Simulation summary

orthorhombic HgZn2Be2S5 [Cmc2_1] by DFT-HSE06 -> calculated least direct gap 3.37 eV
monoclinic CsIn5S8 [C2/m], 300 K by DFT-r2SCAN -> cubic forces at classical thermal displacements percent of harmonic 19, four phonon percent of heat carrying phonons scattering 29, tunnelling percent of conductivity 36
BiGaTeO6 [P-31c] by r²SCAN+SOC -> valence spin splitting 0.00 meV, valence spin splitting coefficient α 0.00 eV Å, conduction spin splitting 0.00 meV, conduction spin splitting coefficient α 0.00 eV Å
cubic AgS2 [Pa-3] by DFT-r2SCAN -> elastic constant (C11) 92.1 GPa, elastic constant (C12) 51.3 GPa, elastic constant (C44) 21.8 GPa
orthorhombic Y5In2O [Pnma] by DFT-r2SCAN -> shear modulus 33 GPa, Young's modulus 83 GPa
hexagonal BaMnS3 [P6_3/mmc] by DFT-r2SCAN -> energy above hull 5 meV/atom, cohesive energy 4.31 eV/atom, density 4.29 g/cm³
Td-NbIrTe4 by r²SCAN+rVV10 -> states at Fermi level with spin-orbit coupling 0.18 per eV per atom
orthorhombic Ca2FeGaO5 [Pnma] by DFT-HSE06 -> sizes of the largest moments within atomic spheres (Fe) 3.95 μB
hexagonal Ba2AgAuBi2 [P-6m2] by r²SCAN+rVV10 -> interband ε2 (3 eV) 11, interband ε2 (5 eV) 6.2
monoclinic ordered CuInTe0.5S1.5 [C2], nitrogen substitutional on sulfur, 2b site (0, 0.2, 0.5), under growth conditions most favorable to the defect by r²SCAN with HSE06 band edges -> formation energy with Fermi level at valence band top (charge 0) 2.98 eV, formation energy with Fermi level at valence band top (charge -1) 3.15 eV
La4AgSn8 [Pmm2] by DFT-r2SCAN -> states at Fermi level with spin-orbit coupling 0.43 per eV per atom
EuHfF7 [P21], (001) surface by DFT-r2SCAN -> surface energy 0.3 J/m²